First-principles data

Task: estimate the r²SCAN+rVV10 result for Sr₆RhPd [Amm2].
Answer: interband part of Im ε(ω) at a photon energy of 3 eV 5.3 and interband part of Im ε(ω) at a photon energy of 5 eV 2.0

Task: estimate the r2SCAN result for ordered Sr₀.₅Ca₀.₅PdAl₂ [Amm2].
Answer: interband part of Im ε(ω) at a photon energy of 3 eV 9.7 and interband part of Im ε(ω) at a photon energy of 5 eV 3.9

Q: What does r2SCAN give for La₄Ge₃ [I4̄3d]?
A: The interband part of Im ε(ω) at a photon energy of 0.5 eV is 16, the interband part of Im ε(ω) at a photon energy of 0.75 eV is 32, the interband part of Im ε(ω) at a photon energy of 1 eV is 27, the interband part of Im ε(ω) at a photon energy of 1.25 eV is 23, the interband part of Im ε(ω) at a photon energy of 1.5 eV is 19 and the interband part of Im ε(ω) at a photon energy of 2 eV is 15.

Q: What does r2SCAN give for Au₅In₂Sb₂ [P1̄]?
A: The interband part of Im ε(ω) at a photon energy of 3 eV is 7.8 and the interband part of Im ε(ω) at a photon energy of 5 eV is 3.8.

Task: estimate the r2SCAN result for ScWFe₄ [F4̄3m].
Answer: interband part of Im ε(ω) at a photon energy of 3 eV 19 and interband part of Im ε(ω) at a photon energy of 5 eV 8.8

Q: What does r2SCAN give for ScCo₆Ge₄Si₂ [P6/mmm]?
A: The interband part of Im ε(ω) at a photon energy of 3 eV is 15 and the interband part of Im ε(ω) at a photon energy of 5 eV is 15.

Q: What does r2SCAN give for Zr8Pd3Au [P4/mmm]?
A: The interband part of Im ε(ω) at a photon energy of 3 eV is 13 and the interband part of Im ε(ω) at a photon energy of 5 eV is 9.8.

Q: What does r2SCAN give for Zr₆Ru₇Ga₁₆ [Fm3̄m]?
A: The interband part of Im ε(ω) at a photon energy of 3 eV is 9.4 and the interband part of Im ε(ω) at a photon energy of 5 eV is 10.

Q: What does r2SCAN give for Mg₃Ga₂Sn₂ [C2/m]?
A: The interband part of Im ε(ω) at a photon energy of 0.5 eV is 34, the interband part of Im ε(ω) at a photon energy of 0.75 eV is 22, the interband part of Im ε(ω) at a photon energy of 1 eV is 21, the interband part of Im ε(ω) at a photon energy of 1.25 eV is 22, the interband part of Im ε(ω) at a photon energy of 1.5 eV is 21 and the interband part of Im ε(ω) at a photon energy of 2 eV is 25.

Q: What does r2SCAN give for LaNiCuSi2 [I-4m2]?
A: The interband part of Im ε(ω) at a photon energy of 3 eV is 14 and the interband part of Im ε(ω) at a photon energy of 5 eV is 11.

Task: estimate the r2SCAN result for La₆Ru₂Pd [C2/m].
Answer: interband part of Im ε(ω) at a photon energy of 3 eV 14 and interband part of Im ε(ω) at a photon energy of 5 eV 5.8

Q: What does r2SCAN give for Dy₆Zn₂₃ [Fm3̄m]?
A: The interband part of Im ε(ω) at a photon energy of 3 eV is 18 and the interband part of Im ε(ω) at a photon energy of 5 eV is 5.9.

Q: What does r2SCAN give for RbCoH₃ [P6₃/mmc]?
A: The interband part of Im ε(ω) at a photon energy of 0.5 eV is 1.0, the interband part of Im ε(ω) at a photon energy of 0.75 eV is 0.24, the interband part of Im ε(ω) at a photon energy of 1 eV is 0.12, the interband part of Im ε(ω) at a photon energy of 1.25 eV is 0.16, the interband part of Im ε(ω) at a photon energy of 1.5 eV is 0.12 and the interband part of Im ε(ω) at a photon energy of 2 eV is 0.66.

Task: estimate the r2SCAN result for V₂Fe₃ [I4/mmm].
Answer: interband part of Im ε(ω) at a photon energy of 3 eV 26 and interband part of Im ε(ω) at a photon energy of 5 eV 8.5

Q: What does r2SCAN give for Ba₂IrAgC [P4/mmm]?
A: The interband part of Im ε(ω) at a photon energy of 3 eV is 5.8 and the interband part of Im ε(ω) at a photon energy of 5 eV is 3.6.

Q: What does r2SCAN give for SrAlGe₃ [I4mm]?
A: The interband part of Im ε(ω) at a photon energy of 3 eV is 22 and the interband part of Im ε(ω) at a photon energy of 5 eV is 6.1.

Task: estimate the r2SCAN result for Hf₃Ti₄TaN₈ [R3̄m].
Answer: interband part of Im ε(ω) at a photon energy of 3 eV 2.2 and interband part of Im ε(ω) at a photon energy of 5 eV 4.4

Task: estimate the r2SCAN result for Ca₃Mg₃In₂ [P6̄2m].
Answer: interband part of Im ε(ω) at a photon energy of 3 eV 6.0 and interband part of Im ε(ω) at a photon energy of 5 eV 3.3

Task: estimate the r2SCAN result for Y2ScHfP4 [P2/m].
Answer: interband part of Im ε(ω) at a photon energy of 3 eV 12 and interband part of Im ε(ω) at a photon energy of 5 eV 9.6

Q: What does r2SCAN give for Pt₅Cu₆Ag [Cmmm]?
A: The interband part of Im ε(ω) at a photon energy of 0.5 eV is 54, the interband part of Im ε(ω) at a photon energy of 0.75 eV is 42, the interband part of Im ε(ω) at a photon energy of 1 eV is 33, the interband part of Im ε(ω) at a photon energy of 1.25 eV is 26, the interband part of Im ε(ω) at a photon energy of 1.5 eV is 24 and the interband part of Im ε(ω) at a photon energy of 2 eV is 16.

Q: What does r2SCAN give for Zr₂IrGe₂ [C2/m]?
A: The interband part of Im ε(ω) at a photon energy of 3 eV is 17 and the interband part of Im ε(ω) at a photon energy of 5 eV is 12.

Q: What does r2SCAN give for PtAu₂Zn₇ [P3m1]?
A: The interband part of Im ε(ω) at a photon energy of 3 eV is 7.3 and the interband part of Im ε(ω) at a photon energy of 5 eV is 4.3.

Task: estimate the r²SCAN+rVV10 result for La3Y5Se8 [R-3m].
Answer: interband part of Im ε(ω) at a photon energy of 3 eV 1.3 and interband part of Im ε(ω) at a photon energy of 5 eV 6.2

Q: What does r²SCAN+rVV10 give for ThSbTe [P4/nmm]?
A: The interband part of Im ε(ω) at a photon energy of 3 eV is 14 and the interband part of Im ε(ω) at a photon energy of 5 eV is 10.

Task: estimate the r2SCAN result for Ag₂Te₂O₇ [Imma].
Answer: interband part of Im ε(ω) at a photon energy of 3 eV 1.9 and interband part of Im ε(ω) at a photon energy of 5 eV 1.5

Task: estimate the r2SCAN result for La₂Pd₃Zn₄Al [P4̄m2].
Answer: interband part of Im ε(ω) at a photon energy of 3 eV 8.5 and interband part of Im ε(ω) at a photon energy of 5 eV 5.6

Q: What does r2SCAN give for Sc₃Hf₄TiN₈ [R3̄m]?
A: The interband part of Im ε(ω) at a photon energy of 0.5 eV is 73, the interband part of Im ε(ω) at a photon energy of 0.75 eV is 21, the interband part of Im ε(ω) at a photon energy of 1 eV is 8.6, the interband part of Im ε(ω) at a photon energy of 1.25 eV is 5.0, the interband part of Im ε(ω) at a photon energy of 1.5 eV is 2.8 and the interband part of Im ε(ω) at a photon energy of 2 eV is 1.2.

Q: What does r2SCAN give for FeAgGa [P4/nmm]?
A: The interband part of Im ε(ω) at a photon energy of 3 eV is 12 and the interband part of Im ε(ω) at a photon energy of 5 eV is 8.1.

Q: What does r2SCAN give for IrCu₅Zn₆ [Cmmm]?
A: The interband part of Im ε(ω) at a photon energy of 0.5 eV is 120, the interband part of Im ε(ω) at a photon energy of 0.75 eV is 81, the interband part of Im ε(ω) at a photon energy of 1 eV is 54, the interband part of Im ε(ω) at a photon energy of 1.25 eV is 31, the interband part of Im ε(ω) at a photon energy of 1.5 eV is 19 and the interband part of Im ε(ω) at a photon energy of 2 eV is 11.

Q: What does r2SCAN give for FeRhPd₂ [P4mm]?
A: The interband part of Im ε(ω) at a photon energy of 0.5 eV is 76, the interband part of Im ε(ω) at a photon energy of 0.75 eV is 68, the interband part of Im ε(ω) at a photon energy of 1 eV is 44, the interband part of Im ε(ω) at a photon energy of 1.25 eV is 35, the interband part of Im ε(ω) at a photon energy of 1.5 eV is 32 and the interband part of Im ε(ω) at a photon energy of 2 eV is 24.

Q: What does r2SCAN give for Nb5IrPt4 [P4/mmm]?
A: The interband part of Im ε(ω) at a photon energy of 0.5 eV is 51, the interband part of Im ε(ω) at a photon energy of 0.75 eV is 36, the interband part of Im ε(ω) at a photon energy of 1 eV is 31, the interband part of Im ε(ω) at a photon energy of 1.25 eV is 31, the interband part of Im ε(ω) at a photon energy of 1.5 eV is 36 and the interband part of Im ε(ω) at a photon energy of 2 eV is 33.

Q: What does r2SCAN give for LaMgPtAl [Cmc21]?
A: The interband part of Im ε(ω) at a photon energy of 3 eV is 12 and the interband part of Im ε(ω) at a photon energy of 5 eV is 6.9.